DFT results

[PBEsol] UCo2 in Fd-3m, no. 227: volume of the conventional unit cell (Z = 8) = 315.5 Å³
[PBE] ZrNI in P-1, no. 2: unit-cell volume = 333.8 Å³, number of atoms in the cell = 12
[PBE] Ru in Fm-3m: volume of the unit cell = 55.42 Å³, number of atoms in the cell = 4
[r2SCAN+U+rVV10] GdTi16Ge15O47N in P1: volume of the conventional unit cell = 1078 Å³, number of formula units Z = 1, volume per atom = 13.47 Å³
[N12-SX] Pb2Hg2Se3Te in P3m1, no. 156: volume of the conventional unit cell = 286.4 Å³, number of formula units Z = 1, volume per atom = 35.80 Å³
[r²SCAN] Mn4Ni4SbAs3 in P-43m, no. 215: cell volume V = 183.5 Å³, number of atoms in the cell = 12
[PBEsol] MgAu5P in P4/mmm: cell volume = 121.2 Å³, number of formula units Z = 1
[r2SCAN+rVV10] LuZr2N in P3m1, no. 156: unit cell volume = 75.24 Å³, number of formula units Z = 1
[r²SCAN] CaMnRuSi2 in P4/nmm, no. 129: unit cell volume = 173.7 Å³, number of atoms in the cell = 10
[PBE] SrMgSn in Pnma, no. 62: unit cell volume = 360.1 Å³, number of formula units Z = 4
[SevenNet-0 (machine-learned potential)] Ag2Se in Cmce, no. 64: conventional cell volume = 257.3 Å³, number of atoms in the cell = 12, volume per atom = 21.44 Å³
[PBEsol] Ni2SeO in P4/mmm: volume of the conventional unit cell = 48.42 Å³, number of atoms in the cell = 4
[r²SCAN] Mg2Rh4AlSi in P4/mmm, no. 123: unit cell volume = 107.5 Å³, number of atoms in the cell = 8, volume per atom = 13.44 Å³
[r2SCAN+rVV10] AgBiOTe in P4/nmm, no. 129: unit-cell volume = 166.9 Å³, number of formula units Z = 2
[HSE06] CsSbS2 in R-3m: conventional cell volume (hexagonal axes) = 348.4 Å³, number of formula units Z = 3
[PET-OMAD-S (machine-learned potential)] NbAl in I4_1/amd, no. 141: unit-cell volume (8 atoms) = 132.3 Å³